Task: estimate the PBEsol+DMFT result for T′-La2CuO4 (space group I4/mmm).
Answer: electronic heat capacity coefficient γ 2.814 mJ/(mol K²)

Q: What does PBEsol+DMFT give for the (110) surface of Zr2FePd (space group P4/mmm) (4.5 Å film)?
A: The electronic heat capacity coefficient γ is 8.676 mJ/(mol K²).